{"formula": "ordered Cd0.5Zn0.5S", "sg": "No. 115", "case": "p-type conduction", "xc": "HSE06 + SOC", "Seebeck coefficient (1e+18 cm⁻³ doping, 900 K) [uV/K]": 723, "Seebeck coefficient (1e+19 cm⁻³ doping, 900 K) [uV/K]": 525, "Seebeck coefficient (1e+20 cm⁻³ doping, 900 K) [uV/K]": 332, "Seebeck coefficient (1e+21 cm⁻³ doping, 900 K) [uV/K]": 163}
{"formula": "Fe6Ni2Al", "sg": "R-3", "case": "double counting: fixed, bands: r2scan, kelvin: 600", "xc": "r2SCAN+DMFT at 600 K with a fixed double counting, paramagnetic", "calculated paramagnetic-phase band gap from dynamical mean-field theory [eV]": 0.0, "DMFT long-time local moment along one axis in the paramagnetic state, maximum over sites [μB]": 1.77, "largest DMFT instantaneous on-site magnetic moment (z component) [μB]": 2.33}
{"formula": "C9H6AuClN3PS3", "sg": "P-1", "case": "at 6 GPa", "xc": "r2SCAN+D4", "hole eff. mass (directional harmonic avg.) [m0]": 1.333}
{"formula": "Ca8 Mn5 O24 Ti3", "sg": "No. 123", "xc": "r2SCAN + SOC", "spin magnetization [T]": 0.08}
{"formula": "Mg2 Ni1 Zn1", "sg": "No. 123", "xc": "r2SCAN meta-GGA", "DOS within ~0.2 eV of EF [states/eV per atom]": 0.380, "unscreened plasma energy averaged over polarisation directions [eV]": 6.781, "ħω_p,ab [eV]": 6.895, "bare c-axis plasma frequency ωp,c [eV]": 6.546, "product of resistivity and electron mean free path, averaged over directions [10⁻¹⁶ Ω m²]": 9.284, "ρ0λ within the basal plane [10⁻¹⁶ Ω m²]": 9.326}
{"formula": "ordered PuAs0.75P0.25", "sg": "No. 221", "case": "+0.5% isotropic strain within the (001) plane", "xc": "HSE06 hybrid DFT", "remark": "doubtful: the cells may be in different spin or electronic states, so their differences needn't come from the stated change", "magnetic moment [μ_B/atom]": 2.5}
{"formula": "Cu10 Sn3", "sg": "No. 176", "case": "(10-10) facet, 2 Cu termination above Cu5Sn", "xc": "r2SCAN meta-GGA", "change in distance of the outermost Cu atoms from the slab midplane on relaxation [Å]": -0.25}
{"formula": "Bi1 F5 N2", "sg": "No. 71", "case": "p-type conduction", "xc": "r2SCAN + SOC", "remark": "The holes are so heavy that they may hop rather than move in bands, which the calculation assumes", "maximum power factor per unit relaxation time (PF/τ) at room temperature [×10¹⁰ W/(m K² s)]": 14, "maximum power factor per unit relaxation time (PF/τ) at 600 K [×10¹⁰ W/(m K² s)]": 11, "maximum power factor per unit relaxation time (PF/τ) at 900 K [×10¹⁰ W/(m K² s)]": 9.8}
{"formula": "NbOIBr2", "sg": "C2", "xc": "r2SCAN meta-GGA", "r²SCAN bandgap excluding SOC [eV]": 1.42}
{"formula": "Mn1 O5 S1", "sg": "No. 15", "xc": "HSE06 hybrid DFT", "size of the largest magnetic moment inside any manganese atomic sphere [μB]": 2.31}
{"formula": "Ba3NbO6", "sg": "P1", "xc": "r2SCAN and HSE06", "static dielectric constant ε0": 22}
{"formula": "ilmenite-type ZnTiO3", "sg": "R-3", "case": "-1.2% biaxial strain in the (0001) plane", "xc": "DFT (PBEsol)", "remark": "without LO-TO splitting", "maximum zone-center phonon frequency (no LO-TO splitting) [cm⁻¹]": 704}